| Crystal | Symmetry | System | Functional | Remark | Result | measured |
|---|---|---|---|---|---|---|
| stannite-type Cu₂CdSnSe₄ | - | - | HSE12 | - | calculated band gap 0.95 eV | band gap = 0.94 eV (stannite, direct) |
| WZ InAs | - | (10-10) facet, outermost layer InAs, subsurface InAs, from the bulk band edges | r2SCAN+rVV10 | - | surface ionization energy 5.06 eV | InAs (F-43m): surface ionisation energy = 5.31 eV (photothreshold) |
| EuCuAs | #194 | - | DFT (r2SCAN) | - | states at the Fermi level per eV per atom of its element (Eu 5d) 0.24; states at the Fermi level per eV per atom of its element (Eu 4f) 0.56; states at the Fermi level per eV per atom of its element (Cu 3d) 0.030; states at the Fermi level per eV per atom of its element (As 4s) 0.003; states at the Fermi level per eV per atom of its element (As 4p) 0.078 | - |
| rutile HfO₂ | - | interstitial hydrogen atom (Hᵢ), optimal growth conditions for forming the defect | r2SCAN with HSE06 band edges | - | formation energy with Fermi level at valence band top (charge +1) -1.82 eV; formation energy with Fermi level at valence band top (charge -1) 6.21 eV | - |
| Mg2In5 | C2/c | - | DFT (r2SCAN) | - | interband ε2 (3 eV) 3.6; interband ε2 (5 eV) 0.81 | - |
| Ra2Cu3O4Cl2 | I4/mmm | - | r2SCAN+U | - | energy above hull 5 meV/atom; density 5.64 g/cm³; formation energy with spin-orbit coupling -1.753 eV/atom | - |
| SrTiTeO₆ | #149 | for T = 300 K | DFT (r2SCAN) | - | lattice thermal conductivity (a) 6.9 W/(m K); lattice thermal conductivity (b) 6.9 W/(m K); lattice thermal conductivity (c) 4.0 W/(m K) | - |
| Sr3PbS4 | P4/mmm | on the lattice of Sr3CaS4 | DFT (r2SCAN) | - | hole mass (harmonic mean over directions) 0.243 m_e; shear modulus (Hill average) 35.00 GPa; Young's modulus (Hill average) 88.15 GPa; elastic constant C11 106.1 GPa; elastic constant C12 54.58 GPa | - |
| SrCaO2 | R-3m | neutral Ca vacancy, Ca-rich | DFT (r2SCAN) | - | unrelaxed formation energy 9.89 eV | - |
| CdZn₂Te₃ | #9 | lithium replacing zinc (LiZn), Wyckoff 4a (0.0, 0.25, 0.5), at the chemical potential limit that most favors the defect | r2SCAN+rVV10 with HSE06 band edges | - | formation energy with Fermi level in mid gap -0.05 eV | - |
| Ag₂AlBSe₄ | #82 | interstitial hydrogen atom (Hᵢ) | r2SCAN with HSE06 band edges | - | transition level above valence band (+1/-1) 0.90 eV; transition level below conduction band (+1/-1) 1.47 eV | - |
| Ti₂Ta₃Mo₄ | #164 | - | DFT (r2SCAN) | - | interband ε2 (0.5 eV) 111; interband ε2 (0.75 eV) 66; interband ε2 (1 eV) 40; interband ε2 (1.25 eV) 21; interband ε2 (1.5 eV) 23; interband ε2 (2 eV) 21 | - |
| WN(10-12) [P-6m2]/Gd₃GaO₆(110) [Cmc2₁] | - | - | r2SCAN+rVV10 | this method failed a lab check: work of separation | work of separation 2.38 J/m² | - |
| Na₂PdAuIn₄ | #38 | - | DFT (r2SCAN) | - | interband ε2 (0.5 eV) 75; interband ε2 (0.75 eV) 43; interband ε2 (1 eV) 34; interband ε2 (1.25 eV) 29; interband ε2 (1.5 eV) 25; interband ε2 (2 eV) 18 | - |
| ordered Rb₀.₇₅K₀.₂₅F | #221 | - | DFT (r2SCAN) | - | energy of formation -2.87 eV/atom | - |
| SrYMnS₄ | #2 | - | DFT (r2SCAN) | - | field gradient Vzz (Mn) 4.94 ×10²¹ V/m²; field gradient's asymmetry (Mn) 0.44; quadrupole coupling size (Mn) 39.4 MHz; highest NQR line (Mn) 11.4 MHz | - |
| Sr₂GeO₄ | #70 | oxygen self-interstitial (Oᵢ), optimal growth conditions for forming the defect | r2SCAN with HSE06 band edges | - | formation energy with Fermi level at valence band top (charge +2) 1.15 eV; formation energy with Fermi level at valence band top (charge +1) 1.18 eV; formation energy with Fermi level at valence band top (charge 0) 2.17 eV; formation energy with Fermi level at valence band top (charge -1) 4.86 eV; formation energy with Fermi level at valence band top (charge -2) 8.73 eV | - |
| Au(111) [Fm-3m]/BiVO₄(110) [C2/c] | - | - | r2SCAN+rVV10 | this method failed a lab check: work of separation | work of separation 0.620 J/m² | - |
| Mg₅AuIn | #123 | - | DFT (r2SCAN) | metallic, and in good metals electrons carry most of the heat | bulk over shear modulus 1.70; longitudinal sound speed 4.46 km/s; transverse sound speed 2.56 km/s; mean sound speed 2.84 km/s; Debye temperature 304 K; minimum lattice thermal conductivity 0.69 W/(m K) | - |
| LiTl₂GaF₆ | #225 | - | DFT (r2SCAN) | - | calculated band gap 4.72 eV | - |
| Zr₂NiN | #63 | - | DFT (r2SCAN) | - | elastic constant (C44) 67.6 GPa; elastic constant (C55) 94.6 GPa; elastic constant (C66) 31.0 GPa | - |
| CrB | #63 | - | DFT (r2SCAN) | - | unscreened plasma energy of free electrons 3.58 eV; lowest plasmon 10.53 eV; plasmonic quality −ε1/ε2 at 633 nm 0.21; sunlight absorbed by an opaque piece 39 %; daylight through a 10 nm film 28 %; mean interband ε2 from 800 to 2500 nm 55 | - |
| CdCl2 | R-3m | - | HSEsol | - | energy of formation -1.25 eV/atom | formation enthalpy = -391.5 kJ/mol (C19, 298.15 K) |
| RbCu₂OsCl₈ | #2 | - | r2SCAN+rVV10 | - | states at Fermi level with spin-orbit coupling 0.16 per eV per atom; cohesive energy with spin-orbit coupling 3.29 eV/atom | - |